Calculated properties

## Sr3CoRhO6 (C2/c, monoclinic)
r²SCAN+U results
entropy of lattice vibrations at 50 K: 16 J/(mol K)
entropy of lattice vibrations at 100 K: 68 J/(mol K)
entropy of lattice vibrations at 200 K: 174 J/(mol K)
entropy of lattice vibrations at 298 K: 257 J/(mol K)
entropy of lattice vibrations at 600 K: 431 J/(mol K)
entropy of lattice vibrations at 1000 K: 566 J/(mol K)

## TeO2 (C2/c)
r²SCAN+rVV10 results
entropy of lattice vibrations at 50 K: 8.4 J/(mol K)
entropy of lattice vibrations at 100 K: 21.9 J/(mol K)
entropy of lattice vibrations at 200 K: 47.1 J/(mol K)
entropy of lattice vibrations at 298 K: 67.5 J/(mol K)
entropy of lattice vibrations at 600 K: 112.5 J/(mol K)
entropy of lattice vibrations at 1000 K: 148.8 J/(mol K)
measured: TeO2 (P41212): standard entropy = 16.99 cal/(mol K) (298 K)

## Sn3SbF9 (Pbcm, orthorhombic)
DFT-r2SCAN results
entropy of lattice vibrations at 50 K: 72 J/(mol K)
entropy of lattice vibrations at 100 K: 170 J/(mol K)
entropy of lattice vibrations at 200 K: 328 J/(mol K)
entropy of lattice vibrations at 298 K: 438 J/(mol K)
entropy of lattice vibrations at 600 K: 651 J/(mol K)
entropy of lattice vibrations at 1000 K: 815 J/(mol K)

## BeZnSi2P4 (I-4, tetragonal)
DFT-r2SCAN results
entropy of lattice vibrations at 50 K: 7.2 J/(mol K)
entropy of lattice vibrations at 100 K: 33.6 J/(mol K)
entropy of lattice vibrations at 200 K: 98.4 J/(mol K)
entropy of lattice vibrations at 298 K: 155.2 J/(mol K)
entropy of lattice vibrations at 600 K: 277.6 J/(mol K)
entropy of lattice vibrations at 1000 K: 376.0 J/(mol K)